DFT results

Within r2SCAN + spin-orbit coupling, C18H16S2 in No. 2 is found to have a valence spin splitting of 0.00 meV, a valence spin splitting coefficient α of 0.00 eV Å, a conduction spin splitting of 0.00 meV and a conduction spin splitting coefficient α of 0.00 eV Å.